1. Ca3 Er2 N6 Pu1 (No. 12): DFT-r2SCAN n-type DOS effective mass 6.3 m_0, effective conduction band density of states (300 K) 4e+20 cm^-3, energy separation to the next conduction band of the same spin 0.00 eV, ΔE from CBM to opposite-spin CBM 0.70 eV, valence-band hole effective mass 1.3 m_0, hole DOS effective mass 1.3 m_0
2. RaSrMgP2 (Cmc21): r²SCAN + SOC spin splitting ΔEVB 16 meV, linear-in-k valence-band spin-splitting parameter 0.32 eV Å, conduction-electron spin splitting 0.00 meV
3. Cr1 Mn2 Ni1 (No. 225): DFT (LDA) (remark: doubtful) formation energy from the elements 0.14 eV per atom
4. Cu1 Ir1 O6 Sr1 (No. 5): DFT-r2SCAN formation energy from the elements -1.20 eV per atom